Computed values

ScNa₂Rb₃F₉ (P-3m1) by DFT-r2SCAN → nearest neighbours (Sc–F) 2.01 Å, nearest neighbours (Na–F) 2.21 Å, nearest neighbours (Rb–F) 3.01 Å